First-principles data

Compound & Symmetry & Method & Remark & Net moment [μB/formula unit] \\
\hline
Er2GeSi2 & Immm & r²SCAN & 4f moments left out & 0.00 \\
orthorhombic Co3ScGe3 & No. 62 & r²SCAN & - & 0.00 \\
CoIr4Fe3 & I4/mmm & optB88-vdW & another spin order may be lower & 6.51 \\
tetragonal TaMnN & No. 129 & r²SCAN & - & 0.00 \\
Y2MnNi4P3 & P-4m2 & r²SCAN & - & 0.00 \\
rhombohedral Ga3Rh3NiMn & No. 166 & PBE & - & 0.00 \\
orthorhombic Cr2Nb2HfN5 & No. 44 & TASK & another spin order may be lower & 5.14 \\
cubic AlIrTaLi & No. 216 & PBE & - & 0.00 \\